Simulation summary

monoclinic VOF3 in P2_1/c, no. 14
functional: r2SCAN meta-GGA
cell volume V: 271.8 Å³
number of formula units Z: 4